First-principles data

compound; space group; theory; result
GaAlMg3O6; Cm; MACE-MPA-0 (machine-learned potential); "conventional cell volume 247.9 Å³; number of formula units Z 2"
BaPb2Ti3O9; Cmmm; r2SCAN; "unit cell volume (Z = 2) 372.3 Å³; volume per atom 12.41 Å³"